DFT results

- Hf3Pt2Se10 (C2/m): r²SCAN+D3(BJ) hole mass (harmonic mean over directions) 0.595 m_e
- BaB2PbO6 (R-3): LDA hole mass (harmonic mean over directions) 2.653 m_e
- 3R-AgGaO2, ε_biax = +1.5% in the (0001) plane: MVS (remark: doubtful) hole mass (harmonic mean over directions) 1.083 m_e
- NaYOsH6 (F-43m): LDA (remark: doubtful) hole mass (harmonic mean over directions) 6.822 m_e
- beta-Zn2V2O7 (C2/m, #12), sheared by +1.8% between the [010] and [100] axes: optB88-vdW hole mass (harmonic mean over directions) 1.998 m_e
- LiCuIn2Se4 (I-42m, #121): TASK hole mass (harmonic mean over directions) 0.743 m_e
- In3Al2P3As2 (R3m, #160), at a pressure of 4 GPa: PBEsol hole mass (harmonic mean over directions) 0.200 m_e
- YScGeO5 (C2/c, #15): WC hole mass (harmonic mean over directions) 1.081 m_e
- Zn7Se6Te (R3m, #160): r2SCAN hole mass (harmonic mean over directions) 0.329 m_e
- Ac3LuO6 (Cm, #8): HSE06 (remark: doubtful) hole mass (harmonic mean over directions) 2.208 m_e
- RbIrS2 (R-3m, #166): PBEsol hole mass (harmonic mean over directions) 0.798 m_e, shear modulus (Hill average) 44.13 GPa, Young's modulus (Hill average) 111.3 GPa, elastic constant C11 181.9 GPa, elastic constant C12 53.13 GPa
- RbAuTeSe2 (C2/c): OFR2 hole mass (harmonic mean over directions) 0.592 m_e
- KAgSO4 (I-4, #82): PBEsol+U+D3 (remark: doubtful) hole mass (harmonic mean over directions) 6.419 m_e
- MgHgPb2P4 (I-4): MVS hole mass (harmonic mean over directions) 0.162 m_e
- CSe2 (P42/mnm, #136), at a pressure of 3 GPa: rVV10 (remark: doubtful) hole mass (harmonic mean over directions) 0.522 m_e
- MgCu2SiSSe3 (Cm), +1.6% biaxial strain in the (001) plane, other dimensions held: WC hole mass (harmonic mean over directions) 0.437 m_e
- CsO2Cl (Cmcm), -3% biaxial strain in the (100) plane: r2SCAN hole mass (harmonic mean over directions) 2.090 m_e
- In3GaTeSe3 (Pm, #6): optB88-vdW hole mass (harmonic mean over directions) 0.553 m_e
- Rb2ZrCl4Br2 (I4/mmm, #139): PBEsol (remark: doubtful) hole mass (harmonic mean over directions) 1.316 m_e
- Al8NP7 (P-4m2, #115): AM05 hole mass (harmonic mean over directions) 0.487 m_e
- Cs6OTeS (P3m1, #156): PBEsol (remark: doubtful) hole mass (harmonic mean over directions) 1.236 m_e
- Ga2Si2O7 (C2/m, #12): TPSS hole mass (harmonic mean over directions) 1.528 m_e
- ZrSnS2Se2 (P3m1, #156): rev-vdW-DF2 hole mass (harmonic mean over directions) 0.313 m_e
- FrCs2NbO4 (I-42m): PBEsol (remark: doubtful) hole mass (harmonic mean over directions) 3.644 m_e
- Zn3AsCl3 (Pm, #6): revTPSS hole mass (harmonic mean over directions) 0.318 m_e
- Mg3HgSe2Te2 (R3m, #160): LDA hole mass (harmonic mean over directions) 0.157 m_e
- BePb2Zn2Te5 (R3m, #160): r2SCAN (remark: doubtful: the gap is so narrow that the bands may be inverted) hole mass (harmonic mean over directions) 0.346 m_e
- H6S2IBr (R3m, #160): rVV10 (remark: doubtful) hole mass (harmonic mean over directions) 0.875 m_e
- LiTiIrSn (F-43m, #216): BLYP hole mass (harmonic mean over directions) 0.842 m_e, shear modulus (Hill average) 49.30 GPa, Young's modulus (Hill average) 131.3 GPa, elastic constant C11 174.9 GPa, elastic constant C12 107.2 GPa
- BeMg3TeS3 (Amm2, #38): r2SCAN hole mass (harmonic mean over directions) 0.476 m_e, median energy of the optical transitions 6.911 eV
- high-pressure clinoenstatite (MgSiO3) (C2/c), +2% biaxial strain in the (100) plane, other dimensions held: PBEsol (remark: doubtful) hole mass (harmonic mean over directions) 2.680 m_e
- CsCdTlCl6 (P312, #149): r²SCAN+rVV10 (remark: doubtful) hole mass (harmonic mean over directions) 6.576 m_e